DFT results

| formula | space group | system | method | remark | result |
|---|---|---|---|---|---|
| Ta2Sn3Te10 | P-3m1 | - | HSE06+D3(BJ) | doubtful: it includes the strain energy of another functional's geometry | ΔH_f -0.16 eV/atom |
| HfZrSi4C6 | Cm | - | HSE06 | - | electron effective mass 0.33 m_e |
| ScIn2AlN4 | R3m | (11-20) surface, 6.3 Å film | HSE06 | - | computed VBM–CBM gap 0.56 eV |
| SrNiSi3 | I4mm, no. 107 | - | r2SCAN | - | pressure coefficient dω/dp of the highest optical phonon 5.4 cm-1/GPa; Grüneisen parameter of the highest-frequency mode 1.46; minimum phonon Gruneisen parameter with a low-frequency cutoff of 50 cm-1 1.0; bulk modulus B 97 GPa |
| K3Pb2NbS6 | C2/m, no. 12 | - | r²SCAN+rVV10 | - | electron effective mass in a direction tilted 2 degrees from the a axis 2.7 m_e; effective mass of electrons along the crystallographic b axis 3.0 m_e; electron effective mass at 2° from the normal to the ab plane 6.6 m_e |
| KBaHgSbO6 | I-4m2, no. 119 | - | r²SCAN+rVV10 | - | ΔH_f -1.50 eV/atom |
| Mg4Rh5Ir | P4/mmm, no. 123 | - | r2SCAN | - | ΔH_f -0.30 eV/atom |
| La2RuOsP2O2 | P-4m2, no. 115 | - | r2SCAN | - | absolute value of the nuclear quadrupole coupling constant of ruthenium 72.3 MHz; highest zero-field quadrupole resonance frequency of the Ru nuclei 21.7 MHz; EFG V_zz (P) -3.06 ×10²¹ V/m²; asymmetry parameter η of the P EFG tensor 0.04 |
| ZrTiSn2S8 | P2/m | - | PBEsol+DMFT | - | largest long-lived d-shell local moment in the paramagnetic state 0.048 μB; largest instantaneous d-shell moment m_inst 1.401 μB |
| HoRh(110)/RbCl(100) | - | - | r²SCAN+rVV10 with HSE06 band edges | this method failed a lab check: a barrier's change between two metals on one substrate; 4f levels left out | Schottky barrier height for electrons 1.15 eV; Schottky barrier height for holes 5.14 eV |
| horváthite-(Y) (NaY(CO3)F2) | - | - | r2SCAN | - | C a-axis RMS displacement at 298 K 0.074 Å; root-mean-square displacement of carbon atoms along b at 298 K 0.125 Å; rms thermal displacement of C atoms parallel to c at 298 K 0.083 Å; O a-axis RMS displacement at 298 K 0.085 Å; root-mean-square displacement of oxygen atoms along b at 298 K 0.193 Å; rms thermal displacement of O atoms parallel to c at 298 K 0.093 Å |
| KBaCrS4 | P21/m, no. 11 | - | r²SCAN+rVV10 | - | site-resolved magnetic moment (Cr) 1.06 μB |
| Sc12Co5Ga | Immm, no. 71 | - | r2SCAN | - | maximum spin moment within an atomic sphere 1.28 μB |
| Ca3Mg2Zn | P4/mmm, no. 123 | - | r2SCAN | - | unscreened Drude plasma energy 5.24 eV; minimum Drude plasma frequency over polarization directions 5.15 eV; energy of the lowest plasmon mode 10.38 eV; negative of the ratio of the real to the imaginary part of the permittivity at 633 nm 0.72; solar absorptivity of the opaque material 30 %; T_lum (film thickness 10 nm) 40 % |
| CuTi4S8 | R-3m, no. 166 | - | r2SCAN | - | d_NN(Ti–S) 2.42 Å; d_NN(Cu–S) 2.51 Å |
| B4PAsSb2 | R3m, no. 160 | uniaxial [11-20] strain of +1%, laterally clamped | PBEsol | - | minimum optical phonon frequency ω_min at the Γ point (imaginary modes negative) 78.64 cm⁻¹ |
| LaSb(100) deposited on AlInP2(001) [zincblende (100)] | - | - | r²SCAN+rVV10 | - | shortest film–substrate distance 2.80 Å; interface dipole barrier -0.65 eV |
| Cs6H5F | C2/m, no. 12 | - | r²SCAN+rVV10 | - | EFG V_zz (F) 0.018 ×10²¹ V/m²; asymmetry parameter η of the F EFG tensor 0.65 |
| Li6TeO6 | R-3, no. 148 | n-type carriers | r²SCAN with spin–orbit coupling | - | (S²σ/τ)_max at T = 300 K 3.2 ×10¹⁰ W/(m K² s); (S²σ/τ)_max at T = 600 K 8.7 ×10¹⁰ W/(m K² s); (S²σ/τ)_max at T = 900 K 16 ×10¹⁰ W/(m K² s) |
| Ti2Ag3CO2 | R-3m, no. 166 | - | PBEsol | - | ΔH_f -1.23 eV/atom |
| Mn0.5In0.5Pd3 | I4/mmm | random alloy | r2SCAN | - | ΔH_f -0.42 eV/atom |
| K2Zn2O3 | P21/c | interstitial P | r²SCAN, against HSE06's band edges | - | donor transition level below the conduction band minimum 0.90 eV; acceptor level position above E_v 2.28 eV; energy separation between the deepest defect level and the nearest band edge 1.14 eV |
| SrTiGe3 | P63/mmc, no. 194 | - | r2SCAN | - | site-resolved magnetic moment (Ti) 0.07 μB |
| C3H8CoN2O6 | P212121, no. 19 | - | r²SCAN+U+rVV10 | - | distance to the convex hull 172 meV/atom; theoretical density 1.90 g/cm3 |